First-principles data

When orthorhombic PtCu14Zn (No. 38) is calculated with r2SCAN, the ρ × λ (worst axis) is 14.2 ×10⁻¹⁶ Ω m².
We ran r2SCAN on orthorhombic HfPd6Al5 (No. 71) and found that its ρ × λ (worst axis) is 19.9 ×10⁻¹⁶ Ω m².
We ran r2SCAN on trigonal Y4Ag3Au2 (No. 164) and found that its ρ × λ (worst axis) is 18.0 ×10⁻¹⁶ Ω m².
When hexagonal LaCuSb (No. 187) is calculated with r2SCAN, the ρ × λ (worst axis) is 18.9 ×10⁻¹⁶ Ω m².
When tetragonal Hf2RuIn (No. 123) is calculated with r2SCAN, the ρ × λ (worst axis) is 15.8 ×10⁻¹⁶ Ω m².
When orthorhombic Pd4Te (No. 43) is calculated with r2SCAN, the ρ × λ (worst axis) is 18.5 ×10⁻¹⁶ Ω m².
When tetragonal Sc2Mg2CuAu2Zn (No. 115) is calculated with r2SCAN, the ρ × λ (worst axis) is 11.7 ×10⁻¹⁶ Ω m².
We ran r2SCAN on Sr2Rh2Cu15 (R-3m) and found that its ρ × λ (worst axis) is 20.0 ×10⁻¹⁶ Ω m².
When hexagonal EuTl3 (No. 194) is calculated with r2SCAN, the ρ × λ (worst axis) is 19.1 ×10⁻¹⁶ Ω m².
We ran r2SCAN on HfZrAl6 (I4mm) and found that its ρ × λ (worst axis) is 29.7 ×10⁻¹⁶ Ω m².
We ran r2SCAN on La2CuAu (Pmc21) and found that its ρ × λ (worst axis) is 36.2 ×10⁻¹⁶ Ω m².
When orthorhombic ZrIrAs (No. 44) is calculated with r2SCAN, the ρ × λ (worst axis) is 24.8 ×10⁻¹⁶ Ω m².
We ran r2SCAN on orthorhombic YRuSi (No. 62) and found that its ρ × λ (worst axis) is 30.6 ×10⁻¹⁶ Ω m².
We ran r2SCAN on tetragonal WCrPt6 (No. 123) and found that its ρ × λ (worst axis) is 27.0 ×10⁻¹⁶ Ω m² and its spin polarisation of the current is 41 %.
We ran r2SCAN+rVV10 on monoclinic Y4GaTe2S (No. 10) and found that its ρ × λ (worst axis) is 34.7 ×10⁻¹⁶ Ω m².
We ran r2SCAN on WCo (R-3m) and found that its ρ × λ (worst axis) is 32.5 ×10⁻¹⁶ Ω m² and its spin polarisation of the current is 1 %.
When Nb2W5 (R-3m) is calculated with r2SCAN, the ρ × λ (worst axis) is 10.4 ×10⁻¹⁶ Ω m².
When orthorhombic LaAg4Al (No. 65) is calculated with r2SCAN, the ρ × λ (worst axis) is 19.0 ×10⁻¹⁶ Ω m².
When rhombohedral Ni3Cr2Sb(PO4)6 (No. 146) is calculated with r2SCAN+U, the ρ × λ (worst axis) is 255 ×10⁻¹⁶ Ω m² and the spin polarisation of the current is 100 %.
When tetragonal Ba2NiAuN (No. 123) is calculated with r2SCAN, the ρ × λ (worst axis) is 29.1 ×10⁻¹⁶ Ω m².
We ran r2SCAN on orthorhombic Pr2Co3Ge5 (No. 72) and found that its ρ × λ (worst axis) is 24.5 ×10⁻¹⁶ Ω m² and its spin polarisation of the current is 23 %.
When orthorhombic CaPtGa (No. 62) is calculated with r2SCAN, the ρ × λ (worst axis) is 24.3 ×10⁻¹⁶ Ω m².
When tetragonal Ba2MgGa3Ge4 (No. 115) is calculated with r2SCAN, the ρ × λ (worst axis) is 216 ×10⁻¹⁶ Ω m².
When CaScGa2 (Amm2) is calculated with r2SCAN, the ρ × λ (worst axis) is 101 ×10⁻¹⁶ Ω m².
We ran r2SCAN on orthorhombic NiRuIr4 (No. 47) and found that its ρ × λ (worst axis) is 7.75 ×10⁻¹⁶ Ω m².
We ran r2SCAN on Mg3Ir3Zn2B (P-62m) and found that its ρ × λ (worst axis) is 30.4 ×10⁻¹⁶ Ω m².
When monoclinic Ba2Pd2Cu (No. 15) is calculated with r2SCAN, the ρ × λ (worst axis) is 50.5 ×10⁻¹⁶ Ω m².
When CaY3Mg6 (P21/m) is calculated with r2SCAN, the ρ × λ (worst axis) is 37.9 ×10⁻¹⁶ Ω m² and the spin polarisation of the current is -2 %.
We ran r2SCAN on monoclinic La2Ru2Zn (No. 15) and found that its ρ × λ (worst axis) is 54.7 ×10⁻¹⁶ Ω m².
When tetragonal PdZn3 (No. 139) is calculated with r2SCAN, the ρ × λ (worst axis) is 17.5 ×10⁻¹⁶ Ω m².
When tetragonal Nb6RhPd (No. 139) is calculated with r2SCAN, the ρ × λ (worst axis) is 12.8 ×10⁻¹⁶ Ω m².
We ran r2SCAN on trigonal Mg2Au3Ga (No. 164) and found that its ρ × λ (worst axis) is 14.2 ×10⁻¹⁶ Ω m².